When B3Sb2As (No. 44) is calculated with r²SCAN, the average electron effective mass is 0.29 mₑ.
We ran HSE06 on CuInAs2S6 (No. 159) and found that its calculated energy band gap is 1.88 eV.
We ran rev-vdW-DF2 on a sheet of PbSe (two layers, parallel, Pb over a hollow) and found that its interlayer binding energy of the bilayer is 0.304 J/m2.
When the lutetium sulfide Lu2S (No. 166) is calculated with r²SCAN (remark: the magnetic order is undecided), the maximum local magnetic moment is 0.02 μ_B, the saturation magnetisation μ_0M_s is 0.03 T, the modulus of the electron spin polarization P(EF) is 42 % and the energy of the lowest non-ferromagnetic order relative to the ferromagnetic state is 1 meV per magnetic atom.
In the lab, unstrained KNbO3 (orthorhombic, Amm2) shows a thermal conductivity of 4 W/(m K). When rhombohedral KNbO3 (R3m) (-0.5% uniaxial strain along [0001]) is calculated with GGA-PBEsol, the frequency of the lowest Γ-point optical mode (negative values denote imaginary frequencies) is 178.2 cm-1, the orientation-averaged phonon thermal conductivity at 300 K is 8.240 W m-1 K-1, the lattice contribution to the thermal conductivity normal to the c axis at 300 K is 8.378 W m-1 K-1, the lattice contribution to the c-axis thermal conductivity at 300 K is 7.965 W m-1 K-1 and the mean κ_lat of the monoisotopic crystal at T = 300 K is 8.289 W m-1 K-1.
We ran r²SCAN on the Gd-Au-In compound GdAu2In7 (No. 139) and found that its density ρ is 9.33 g/cc, its decomposition energy ΔEd (compound minus competing phases) is 28 meV atom⁻¹, its energy of cohesion is 3.14 eV atom⁻¹ and its DOS at the Fermi level is 0.37 per eV per atom.
When the copper nickel fluoride CuNiF6 (No. 148) is calculated with GGA-PBE, the maximum local magnetic moment is 0.79 μ_B, the saturation magnetisation μ_0M_s is 0.12 T, the modulus of the electron spin polarization P(EF) is 100 % and the energy of the lowest non-ferromagnetic order relative to the ferromagnetic state is 31 meV per magnetic atom.
When Sc2Ti2B5C (No. 164) is calculated with GGA-PBEsol, the density ρ is 4.13 g/cc and the DOS at the Fermi level is 0.32 per eV per atom.
When ScAlGe (Cmcm) (wavelength: 250, thickness: 10) is calculated with PBEsol, for the best-conducting or the mean polarisation (remark: above a zero of ε1 at 0.67 eV that is too damped to count), the lowest plasmon excitation energy (polarization-averaged or polarized along the best-conducting direction) is 15.75 eV.
When the Au-Sn compound Au4Sn5 (No. 160) is calculated with r²SCAN+rVV10, the mean absorption cross section per unit volume of a small sphere in water at wavelengths from 700 to 1350 nm is 2.2 μm² per μm³ and the mean absorption cross section per unit volume of a small sphere in water at wavelengths from 400 to 700 nm is 8.6 μm² per μm³.
We ran r²SCAN on ZnSiAsP (No. 25) and found that its V/N is 20.1 A^3/atom.
We ran HSE06 on CsNb2HO5 (No. 3) and found that its calculated smallest direct band-gap energy Eg,dir is 2.86 eV.